{"compound": "silver indium sulfide", "space_group": "R-3m", "method": "DFT (r2SCAN)", "∂P_a/∂T at constant strain at room temperature [MPa/K]": 4.4, "∂P_b/∂T at constant strain at room temperature [MPa/K]": 4.4, "compressive thermal stress along c per unit temperature rise in a fixed cell at room temperature [MPa/K]": 5.1}
{"compound": "ordered Mg₀.₅Zn₀.₅Se", "space_group": "Pna2₁", "system": "fluorine atom occupying a selenium lattice site (F_Se), site 4a at 0.07 0.62 0.37", "method": "r2SCAN+rVV10 with HSE06 band edges", "charge-state transition level (1+/1-) referenced to the VBM [eV]": 2.31, "charge-state transition level (1+/1-) under the CBM [eV]": 0.81}
{"compound": "potassium thorium plutonium telluride (K₂ThPuTe₄)", "space_group": "P2/m", "method": "r2SCAN+rVV10", "size of the spin moment per plutonium atom with spin-orbit interaction included [μB]": 5.11}
{"compound": "calcium rhodium phosphide (CaRh₆P₄)", "space_group": "P-6m2", "method": "DFT (r2SCAN)", "interband contribution to ε_2 at 0.5 eV": 41, "interband contribution to ε_2 at 0.75 eV": 36, "interband contribution to ε_2 at 1 eV": 18, "interband contribution to ε_2 at 1.25 eV": 17, "interband contribution to ε_2 at 1.5 eV": 20, "interband contribution to ε_2 at 2 eV": 21}
{"compound": "Hg0.5Zn0.5Te/InSb on MgTe(110)", "method": "HSE06 + spin-orbit coupling", "band offset VBM(Hg₀.₅Zn₀.₅Te) − VBM(InSb) [eV]": -0.459, "calculated bandgap of Hg₀.₅Zn₀.₅Te [eV]": 0.523, "calculated bandgap of InSb [eV]": 0.115}
{"compound": "sodium magnesium mercury fluoride (NaMgHgF₅)", "space_group": "C2/c", "method": "r2SCAN shifted to the HSE06 gap", "optical absorption edge at 1 μm⁻¹ (direct transitions only) [eV]": 4.83, "calculated E_onset − E_g [eV]": 0.31, "optical absorption edge at 10 μm⁻¹ (direct transitions only) [eV]": 5.64, "direct optical absorption coefficient α at λ = 589 nm [per μm]": 0.00, "photovoltaic efficiency limit of a 0.5 μm film from direct optical transitions [%]": 0.0}
{"compound": "Ti-Cu-Zn compound TiCu₅Zn₆", "space_group": "Immm", "method": "DFT (r2SCAN)", "mean atomic volume [A^3/atom]": 13.0}
{"compound": "V7S12", "space_group": "C2/m", "method": "r2SCAN+rVV10", "net magnetization [μB/atom]": 0.00}
{"compound": "Y3AuO6", "space_group": "P-1", "system": "electrons", "method": "r2SCAN + spin-orbit coupling", "(S²σ/τ)_max at room temperature [×10¹⁰ W/(m K² s)]": 8.6, "(S²σ/τ)_max at T = 600 K [×10¹⁰ W/(m K² s)]": 17, "(S²σ/τ)_max at T = 900 K [×10¹⁰ W/(m K² s)]": 21}
{"compound": "Pt-Au compound Pt₃Au₂", "space_group": "R-3m", "system": "+1.5% shear strain between [11-20] and [0001]", "method": "DFT (r2SCAN)", "minimum optical phonon frequency ω_min at the Γ point (imaginary modes negative) [cm⁻¹]": 28.59}
{"compound": "silver platinum gold fluoride (AgPtAuF₆)", "space_group": "P-31c", "method": "r2SCAN shifted to the HSE06 gap", "real part of the refractive index at 589 nm with the electric field perpendicular to c": 2.18, "refractive index for 589 nm light polarised parallel to the c-axis": 2.03}
{"compound": "Ga1 Mo4 S4 Se4", "space_group": "F-43m", "method": "DFT (r2SCAN)", "NN Mo–S separation [Å]": 2.35, "NN Ga–Se separation [Å]": 2.38}